- CuGaGe in No. 216: LDA frequency of the lowest Γ-point optical mode (negative values denote imaginary frequencies) 155.3 cm^-1
- Sc5Ni2Cu in I4/mcm: r2SCAN heat of formation -0.29 eV atom⁻¹
- BaSr3Zn2 in No. 99: LDA computed bandgap 0.00 eV
- Rb4IO5 in No. 79: r2SCAN minimum iodine–oxygen bond distance d_min 1.84 angstrom, minimum rubidium–oxygen bond distance d_min 2.78 angstrom
- Sr2RhPd3As4 in No. 115: r2SCAN N(EF) 0.59 per eV per atom
- La4YSe5 in No. 87: r2SCAN+rVV10 mean atoms-in-molecules (AIM) basin volume for La 23.4 Å^3, mean atoms-in-molecules (AIM) basin volume for Y 16.7 Å^3, mean atoms-in-molecules (AIM) basin volume for Se 32.4 Å^3
- Cu2Al2TeS3 in No. 5, S monovacancy, on the 4c site with fractional coordinates (0.25, 0.28, 0.74): r2SCAN with HSE06 band edges (remark: further charges may be stable) 0–0 transition energy for hole capture starting from charge state -1 1.79 eV, Franck–Condon shift for hole capture at charge -1 0.23 eV, ⟨ħω⟩ (h⁺ capture, initial q = -1) 29 meV, lower limit on the Huang–Rhys factor for hole capture by a center of charge -1 8.0, ΔEb (classical, nonradiative hole capture, q = -1) 2.68 eV, peak photon energy emitted if hole capture by the -1 charge state is radiative 1.56 eV
- Sr3RuO6 in No. 14: r2SCAN computed bandgap 0.00 eV
- La4BiAsTe2 in No. 10: r2SCAN+rVV10 N(EF) 0.47 per eV per atom
- HfTiGe2O8 in No. 12, in the unit cell of HfSnGe2O8: revTPSS computed minimum direct band gap 1.408 eV
- KBaAsO4 in No. 62: r2SCAN (remark: has imaginary modes) phonon cutoff frequency 873 cm^-1, maximum ωLO(Γ) 871 cm^-1
- Ca2P2Se6 in P21/c, temperature: 300, bands: hse06, carriers: electrons, doping: 19: phonons at Γ and the response to a field (r2SCAN) εs (AMSET input) 11.3, effective energy of the polar optical phonons 22 meV
- BaIn5 in No. 191: PET-OMat-S (machine-learned potential) frequency of the lowest Γ-point optical mode (negative values denote imaginary frequencies) 38.90 cm^-1
- (100)-oriented U2O2Cl5 surface in No. 65, outermost layer 2 Cl, subsurface U2O2Cl: r2SCAN sphere-integrated magnetisation of the outermost uranium atoms 1.12 Bohr magnetons
- Hf6CrIn2 in No. 189: r2SCAN hafnium 5d density of states at the Fermi energy per eV per hafnium atom 0.91, chromium 3d density of states at the Fermi energy per eV per chromium atom 0.46, indium 5s density of states at the Fermi energy per eV per indium atom 0.016, indium 5p density of states at the Fermi energy per eV per indium atom 0.26
- Ba4SI3 in No. 166: r2SCAN heat of formation -1.77 eV atom⁻¹